Task: estimate the rev-vdW-DF2 result for HfWN2 in Cm.
Answer: unit cell volume (Z = 6) 261.1 Å³

Q: What does SOGGA11 give for Zr3TiC2Pb2 in P3m1?
A: The unit cell volume (8 atoms) is 145.7 Å³.

Q: What does GGA-PBEsol give for BaSnHf2O6 in Pmm2?
A: The unit cell volume is 141.4 Å³ and the number of atoms in the cell is 10.

Task: estimate the HSE06+D3 result for As2O3 (arsenious oxide) in P-42_1c.
Answer: unit cell volume 393.2 Å³ and number of atoms in the cell 20

Q: What does r²SCAN+D3(BJ) give for H2InF5 in P1?
A: The unit cell volume is 94.18 Å³, the number of atoms in the cell is 8 and the volume per atom is 11.77 Å³.

Q: What does r²SCAN+rVV10 give for PdSbTe in P2_13?
A: The unit cell volume is 284.5 Å³, the number of formula units Z is 4 and the volume per atom is 23.71 Å³.

Q: What does GGA-PBEsol give for Hf2PtNiGe2 in R3m?
A: The unit cell volume (hexagonal axes) is 316.2 Å³ and the number of formula units Z is 3.

Q: What does r²SCAN+rVV10 give for KBaSb in P-62m?
A: The unit cell volume (9 atoms) is 361.3 Å³.